DFT results

A complex of lanthanum on the hafnium site and strontium on the hafnium site in ZrHfO4 (Pc) (an ordered alloy) was studied in HSE, where its metastable (2−/3−) defect level above the top of the valence band equals 1.21 eV and its metastable (2−/3−) defect level below the bottom of the conduction band equals 4.37 eV.
Within HSE, a complex of carbon on the oxygen site and a copper interstitial in monoclinic HfO2 (P2_1/c) (remark: the host may rearrange around C_O–Cu_i(+4); a level of C_O–Cu_i may be missing) is found to have a metastable (4+/3+) defect level above the top of the valence band of 2.62 eV and a metastable (4+/3+) defect level below the bottom of the conduction band of 3.07 eV.
Within HSE, Ge on Zr's site next to N on O's site in monoclinic ZrO2 (P21/c) is found to have a metastable (0/−) defect level above the top of the valence band of 1.85 eV, a metastable (0/−) defect level below the bottom of the conduction band of 3.35 eV, a metastable (−/2−) defect level above the top of the valence band of 4.42 eV, a metastable (−/2−) defect level below the bottom of the conduction band of 0.79 eV, a metastable (2−/3−) defect level above the top of the valence band of 3.99 eV and a metastable (2−/3−) defect level below the bottom of the conduction band of 1.21 eV.
Within PBE0, a complex of carbon on the silicon site and magnesium on the silicon site in beta-Si3N4 (P6_3/m) is found to have a metastable (2−/3−) defect level above the top of the valence band of 5.39 eV.
A complex of germanium on the gallium site and interstitial oxygen in beta-Ga2O3 (C2/m) was studied in r²SCAN, where its metastable (+/0) defect level above the top of the valence band equals 1.83 eV and its metastable (0/−) defect level above the top of the valence band equals 1.66 eV.
A complex of zirconium on the lanthanum site and a lanthanum vacancy in A-type La2O3 was studied in r²SCAN, where its metastable (−/2−) defect level above the top of the valence band equals 0.40 eV.
Within PBE0, nitrogen on the oxygen site in ZrSiO4 (I4_1/amd) is found to have a metastable (3+/2+) defect level above the top of the valence band of 1.13 eV.
Within HSE, a complex of carbon on the oxygen site and carbon on the oxygen site in α-Al2O3 (remark: C_O–C_O(+4) may not be converged; the host may rearrange around C_O–C_O(+4); a level of C_O–C_O may be missing) is found to have a metastable (5+/4+) defect level above the top of the valence band of 0.19 eV, a metastable (5+/4+) defect level below the bottom of the conduction band of 7.92 eV, a metastable (4+/3+) defect level above the top of the valence band of 2.42 eV and a metastable (4+/3+) defect level below the bottom of the conduction band of 5.69 eV.
Within r²SCAN, a complex of boron on the gallium site and a beryllium interstitial in GaN is found to have a metastable (2+/+) defect level above the top of the valence band of 2.45 eV and a metastable (+/0) defect level above the top of the valence band of 2.10 eV.
Within r²SCAN, a complex of silicon on the yttrium site and an yttrium vacancy in cubic Y2O3 (remark: the host may rearrange around Si_Y–v_Y(0)) is found to have a metastable (0/−) defect level above the top of the valence band of 1.05 eV.
A complex of fluorine on the oxygen site and magnesium on the titanium site in anatase TiO2 was studied in HSE, where its metastable (0/−) defect level above the top of the valence band equals 0.87 eV and its metastable (0/−) defect level below the bottom of the conduction band equals 2.78 eV.
Within r²SCAN, a complex of a nitrogen vacancy and a hydrogen interstitial in AlN is found to have a metastable (+/0) defect level above the top of the valence band of 2.43 eV.
Sulfur on the oxygen site in c-In2O3 was studied in HSE (remark: the host may rearrange around S_O(+4); S_O(+4) may not be converged), where its metastable (4+/3+) defect level above the top of the valence band equals 1.69 eV and its metastable (4+/3+) defect level below the bottom of the conduction band equals 0.91 eV.